1. zinc-blende beryllium selenide: r2SCAN+rVV10 net moment 0.00 μB/atom
2. Li3NbO4 (lithium orthoniobate) in Pmmn, no. 59: HSE06 net moment 0.00 μB/atom
3. Au3GaSb2 in P-62m, no. 189: r2SCAN+rVV10 net moment 0.00 μB/atom
4. Mn5CoGa2 in Pmm2, no. 25: r2SCAN net moment 0.62 μB/atom